Calculated properties

According to rev-vdW-DF2, In₂AsBi in I4̄2d has a cell volume of 540.9 Å³ and a number of atoms in the cell of 16.
At the PBE+D3(BJ) level, CoFeO₄ in P2/m shows a cell volume of 62.15 Å³ and a number of atoms in the cell of 6.
At the r²SCAN level, Th4Ni2C5 in Pmmm shows a cell volume of 174.6 Å³, a number of formula units Z of 1 and a volume per atom of 15.87 Å³.
According to r²SCAN, WSc₃N₅ in P1̄ has a cell volume (Z = 4) of 430.9 Å³ and a volume per atom of 11.97 Å³.
According to r²SCAN+rVV10, CsPbI3 in P4/mbm has a cell volume of 477.4 Å³ and a number of atoms in the cell of 10.
According to r²SCAN, Cd₃Mg₂S₃Se₂ in R3m has a cell volume (hexagonal axes) of 769.4 Å³ and a number of atoms in the cell of 30.
At the GAM level, In₄BP₄Sb in Imm2 shows a cell volume (20 atoms) of 494.0 Å³.
According to r²SCAN+rVV10, Al4N3P in R3m has a cell volume (hexagonal axes, 24 atoms) of 296.2 Å³.
At the PET-MAD-S 1.6 (machine-learned potential) level, GaTi in Cmcm shows a cell volume of 128.4 Å³, a number of atoms in the cell of 8 and a volume per atom of 16.06 Å³.
According to r²SCAN, BaGa12Ge4 in Im-3 has a cell volume of 715.7 Å³ and a number of atoms in the cell of 34.
At the vdW-DF3-opt2 level, Ho2SCl2 in R-3m shows a cell volume (hexagonal axes, Z = 3) of 345.2 Å³.
According to PBE, lithium metatantalate in Cmcm has a cell volume of 288.8 Å³ and a number of formula units Z of 4.
At the r²SCAN level, β-silver(I) telluride in P2₁/c shows a cell volume (Z = 4) of 276.6 Å³ and a volume per atom of 23.05 Å³.
At the SevenNet-l3i5 (machine-learned potential) level, SnAl₅Rh₂Y₆Ge₄ in Amm2 shows a cell volume of 724.8 Å³ and a number of atoms in the cell of 36.
According to PBEsol, In₂Zn₂Zr₃Hf in I4mm has a cell volume of 309.8 Å³ and a number of atoms in the cell of 16.
According to PBEsol, CuInCs₄As₂ in C2/m has a cell volume of 553.7 Å³ and a number of atoms in the cell of 16.
According to r²SCAN, Sn₂GeSi in C222 has a cell volume (8 atoms) of 178.7 Å³.
At the r²SCAN level, BiSnLa₄ON in Pmn2₁ shows a cell volume (16 atoms) of 471.7 Å³ and a volume per atom of 29.48 Å³.
At the LDA level, simple cubic elemental silicon shows a cell volume of 15.73 Å³, a number of atoms in the cell of 1 and a volume per atom of 15.73 Å³.
According to LDA, Al₂CuCo in P4/mmm has a cell volume of 46.62 Å³, a number of atoms in the cell of 4 and a volume per atom of 11.66 Å³.
According to r²SCAN, GaYO₂Se in P4mm has a cell volume (Z = 1) of 81.75 Å³ and a volume per atom of 16.35 Å³.
According to PBEsol, L12 Rh₃Sc has a cell volume of 58.42 Å³ and a number of atoms in the cell of 4.
At the PET-OMat-S (machine-learned potential) level, Au2Ga2Sb in P63/mmc shows a cell volume (10 atoms) of 216.0 Å³.
According to r²SCAN+U, Na3Mn2SbO6 in C2/m has a cell volume of 281.3 Å³, a number of atoms in the cell of 24 and a volume per atom of 11.72 Å³.